First-principles data

crystal, symmetry, method, result
zinc monoiodide, P63/mmc, HSE06+D3, cell volume (8 atoms) 247.0 Å³
Au3VSSe3, R3m, DFT (LDA), unit-cell volume (hexagonal axes) 606.6 Å³; number of formula units Z 3
GaAlN2, P3m1, PBE+D3(BJ), unit cell volume 44.26 Å³; number of atoms in the cell 4; volume per atom 11.06 Å³
TaNb5W, Cm, DFT-r2SCAN, cell volume V 247.1 Å³; number of formula units Z 2
Lu2Ni2In, P4/mbm, DFT-PBE, volume of the unit cell (Z = 2) 191.2 Å³
Rb2PdO2, Immm, DFT-PBEsol, unit cell volume 175.2 Å³; number of atoms in the cell 10; volume per atom 17.52 Å³
ScAlN2, C2, DFT-PBE, cell volume (24 atoms) 241.5 Å³
SrBa3S4, R-3m, DFT (LDA), unit cell volume (hexagonal axes) 713.2 Å³; number of atoms in the cell 24; volume per atom 29.72 Å³
HgZnS2, P63mc, Stillinger-Weber (force field), cell volume (8 atoms) 178.5 Å³; volume per atom 22.32 Å³
Ba2YSbO6, R-3, DFT-r2SCAN, "conventional cell volume (hexagonal axes, Z = 3) 449.7 Å³; volume per atom 14.99 Å³"
Cr8Ru16CuAl7, Fm-3m, DFT-r2SCAN, cell volume 1670 Å³; number of formula units Z 4
PdFeOTe, P4/nmm, DFT-PBEsol, cell volume V 124.0 Å³; number of formula units Z 2
Ba2P, I4/mmm, DFT-PBEsol, unit-cell volume 403.8 Å³; number of atoms in the cell 12
MnFe2Ni3, P2/m, MEAM (force field), unit cell volume 69.40 Å³; number of formula units Z 1; volume per atom 11.57 Å³
Y3AlN4, R-3m, DFT-PBE, "cell volume V (hexagonal axes, Z = 3) 316.4 Å³; volume per atom 13.19 Å³"
GeSi7, C2/m, DFT-r2SCAN, volume of the conventional unit cell 652.8 Å³; number of formula units Z 4